Compound & Space group & Case & Functional & Remark & Result \\
\hline
PSbSnSr$_2$ & P2$_1$/m & holes in the valence band & HSE06+SOC & - & highest power factor over relaxation time (300 K) 9.9 ×10¹⁰ W/(m K² s); highest power factor over relaxation time (600 K) 18 ×10¹⁰ W/(m K² s); highest power factor over relaxation time (900 K) 22 ×10¹⁰ W/(m K² s) \\
MoSe$_{16}$W$_7$ & P$\bar{6}$m2 & holes in the valence band & r2SCAN+SOC & The undoped crystal's own electrons and holes change the coefficient by 10 μV/K or more up to 10¹⁸ per cm³ at 900 K, and the second set's often at heavier doping and lower temperature too. Those values hang on the gap, and on giving electrons and holes the same relaxation time. r2SCAN usually makes a gap too narrow. HSE06 gives these bands a gap of 1.40 eV & highest power factor over relaxation time (with a coefficient of at least 100 microvolt per K, 300 K) 7.1 ×10¹⁰ W/(m K² s) \\
Be$_2$MgN$_2$ & P$\bar{3}$m1 & conduction electrons & HSE06+SOC & - & highest power factor over relaxation time (300 K) 17 ×10¹⁰ W/(m K² s); highest power factor over relaxation time (600 K) 41 ×10¹⁰ W/(m K² s); highest power factor over relaxation time (900 K) 68 ×10¹⁰ W/(m K² s) \\
palladium phosphide sulfide & Pbcn & holes in the valence band & r2SCAN+SOC & The undoped crystal's own electrons and holes change the coefficient by 10 μV/K or more up to 10¹⁹ per cm³ at 900 K, and the second set's often at heavier doping and lower temperature too. Those values, of which some even have their sign reversed, hang on the gap, and on giving electrons and holes the same relaxation time. r2SCAN usually makes a gap too narrow. HSE06 gives these bands a gap of 1.80 eV & highest power factor over relaxation time (300 K) 22 ×10¹⁰ W/(m K² s); highest power factor over relaxation time (600 K) 33 ×10¹⁰ W/(m K² s) \\